DFT results

r2SCAN with independent particles and HSE06's gap predicts that CuIn2PSe2 (I-4m2, #119) has a polarization anisotropy of the absorption onset of 0.05 eV, an IPA optical dielectric constant of 8.68, a maximum theoretical power conversion efficiency (PCE) of a solar absorber layer 500 nm thick of 29.9 % and a linear absorption coefficient at a wavelength of 589 nm of 7.11 per μm.
DFT-r2SCAN gives amorphous Ni50Ti28B22 (remark: a learned potential made the glass) an isochoric specific heat capacity from harmonic phonons at 100 K of 0.240 kJ/(kg K), an isochoric specific heat capacity from harmonic phonons at 150 K of 0.342 kJ/(kg K), an isochoric specific heat capacity from harmonic phonons at 200 K of 0.405 kJ/(kg K), an isochoric specific heat capacity from harmonic phonons at 250 K of 0.444 kJ/(kg K), an isochoric specific heat capacity from harmonic phonons at 300 K of 0.471 kJ/(kg K) and an isochoric specific heat capacity from harmonic phonons at 400 K of 0.502 kJ/(kg K).
r2SCAN+SOC gives hole carriers in LaGaOSe2 (Pca2_1, #29) a S (600 K, doping 1e+18 cm⁻³) of 557 μV K⁻¹, a S (600 K, doping 1e+19 cm⁻³) of 361 μV K⁻¹, a S (600 K, doping 1e+20 cm⁻³) of 187 μV K⁻¹ and a S (600 K, doping 1e+21 cm⁻³) of 88 μV K⁻¹.
r2SCAN+rVV10 predicts that C12H7BrN2O2S (P-1) has a bulk modulus of 13 GPa.
HISS gives In3Al2N3P2 (R3m, #160) a V/N of 16.7 Å³ per atom.
HISS gives PdAg2Ga (Fmmm, #69) a calculated energy gap of 0.00 eV.
DFT-r2SCAN gives CrPd6Au (P4/mmm, #123) a dNN(Cr–Pd) of 2.72 Å, a distance between nearest palladium atoms of 2.72 Å and a dNN(Pd–Au) of 2.78 Å.
N12 gives InGa4P4Sb (Cm, #8) a ΔE_mix vs. Cm In5P4Sb and Cm Ga5P4Sb of 6.053 meV atom⁻¹.
DFT-r2SCAN gives V2Co2GaSb (I-42d, #122) an electron effective mass in the ab plane of 0.53 m0 and a conduction-band effective mass along c of 1.4 m0.
DFT-r2SCAN gives La2Rh2CuGe3 (Amm2, #38) an interband imaginary permittivity ε″ at 0.5 eV of 37, an interband imaginary permittivity ε″ at 0.75 eV of 25, an interband imaginary permittivity ε″ at 1 eV of 23, an interband imaginary permittivity ε″ at 1.25 eV of 22, an interband imaginary permittivity ε″ at 1.5 eV of 17 and an interband imaginary permittivity ε″ at 2 eV of 15.
r2SCAN+rVV10 predicts that ZrTi2Te4 (C2/m) has a density of electronic states at εF of 0.45 per eV per atom.
optB88-vdW predicts that Zr incorporated on the Hf sublattice in ordered Hf0.5Ti0.5Al (P4/mmm, #123) (1 of 8 replaced) has a density of states within about 0.4 eV of the Fermi energy of 0.803 states/eV per atom.
DD-RSH-CAM predicts that interstitial As in HfAs2O7 (P21/c) (remark: further charges may be stable) has a charge-state transition level (-1/0) referenced to the VBM of 5.57 eV, a charge-state transition level (-1/0) under the CBM of 3.31 eV, a charge-state transition level (-2/-1) referenced to the VBM of 6.94 eV, a charge-state transition level (-2/-1) under the CBM of 1.94 eV, a charge-state transition level (-3/-2) referenced to the VBM of 8.16 eV and a charge-state transition level (-3/-2) under the CBM of 0.71 eV.
PET-OMAD-S (machine-learned potential) predicts that YScP2 (R-3m, #166) has an E_f of -1.60 eV/atom.
DFT-r2SCAN predicts that TaV2N3 (P4/mmm, #123) has a V/N of 11.0 Å³ per atom.
DFT-r2SCAN gives Pt3Zn2Al (Cmmm, #65) a N(EF) with SOC of 0.20 per eV per atom and a spin-orbit-corrected cohesive energy E_coh of 4.43 eV/atom.
DFT-HSE06 predicts that Ca3IrO6 (P21/c) has a calculated min. direct gap of 1.86 eV, a theoretical density of 5.31 g/cm3 and a decomposition energy (negative if stable) of 16 meV atom⁻¹.
r2SCAN with HSE06 band edges gives F on O's site in Ag2SiO3 (P212121) (site 4a at 0.1 0.94 0.96) (remark: further charges may be stable) a charge-state transition level (0/+1) referenced to the VBM of 1.93 eV and a charge-state transition level (0/+1) under the CBM of 0.09 eV.
r2SCAN shifted to the HSE06 gap predicts that CaBiF5 (P2_1/c, #14) has a direct absorption edge (α = 1 μm⁻¹) of 6.56 eV, a calculated blueshift of the absorption onset from the bandgap of 0.53 eV, a direct absorption edge (α = 10 μm⁻¹) of 6.99 eV, a 589 nm absorption coefficient due to k-conserving transitions of 0.00 per μm and an ideal PCE at 0.5 μm absorber thickness (direct transitions only) of 0.0 %.
DFT-HSE06 predicts that RbPaF6 (Cmme) has a calculated energy band gap of an isolated layer of 6.49 eV.
r2SCAN+SOC predicts that La3PSe6 (Cmc21) has a VB spin splitting of 0.00 meV, a conduction-band spin splitting Δc of 5 meV and a conduction-band spin-splitting constant α of 0.07 eV Å.
r2SCAN+rVV10 predicts that Fe2NbTe3 (P2_1/m, #11) has an average Bader charge of Fe of 0.26 e, an average Bader charge of Nb of 1.13 e and an average Bader charge of Te of -0.55 e.
DFT-r2SCAN predicts that HfZr5N5 (C2/m, #12) has a V/N of 13.1 Å³ per atom.
DFT-r2SCAN gives Zr–W–Si metallic glass (57 at.% Zr, 13 at.% W and 30 at.% Si) (remark: a learned potential made the glass) a density (d) of 7.231 g/cm3, an average atomic coordination of 11.953, a mean bond distance of 3.019 Å and an energy of formation ΔEf of -0.404 eV/atom.
HSE06+SOC predicts that hole carriers in InAlO3 (P6_3/mmc, #194) has a S (300 K, doping 1e+18 cm⁻³) of 714 μV K⁻¹, a S (300 K, doping 1e+19 cm⁻³) of 516 μV K⁻¹, a S (300 K, doping 1e+20 cm⁻³) of 320 μV K⁻¹ and a S (300 K, doping 1e+21 cm⁻³) of 150 μV K⁻¹.
r2SCAN+SOC gives RbKP3 (Fmmm, #69) a VB spin splitting of 0.00 meV, a linear-in-k valence-band spin-splitting parameter of 0.00 eV Å, a conduction-band spin splitting Δc of 0.00 meV and a conduction-band spin-splitting constant α of 0.00 eV Å.
r2SCAN+SOC gives a neutral H interstitial in Hf2ZrPd9 (P4/mmm) (24-atom cell, from the pure elements) (remark: doubtful: it includes the strain energy of another functional's geometry) an E_f of 0.70 eV.
DFT-r2SCAN gives NbFeRu2 (Fm-3m, #225) an average volume of niobium atoms by Bader partitioning of 12.4 Å3, an average volume of iron atoms by Bader partitioning of 11.0 Å3 and an average volume of ruthenium atoms by Bader partitioning of 17.4 Å3.
DFT-r2SCAN predicts that MnTa5N3 (Cm, #8) has a total magnetic moment per atom of 0.00 μB per atom.
DFT-r2SCAN gives Ti3PtO (I4/mcm, #140) a Ti-site μ_spin magnitude (incl. SOC) of 0.21 μB and a net spin magnetisation including spin-orbit coupling of 1.00 μB per formula unit.
DFT-r2SCAN gives the 193Ir nuclear gamma resonance (NGR) spectrum of SrIrSn3 (I4mm, #107) a δIS (Ir, rel. to Ir metal) of -0.35 mm/s.
DFT-r2SCAN gives KEuMo2O8 (P-1, #2) a shear modulus G of 27.9 GPa, a modulus of elasticity in tension of 71.1 GPa, a lateral contraction ratio ν of 0.27, a theoretical density of 4.88 g/cm3, a bulk modulus (K) of 51.1 GPa and a Ranganathan–Ostoja-Starzewski anisotropy index of 0.38.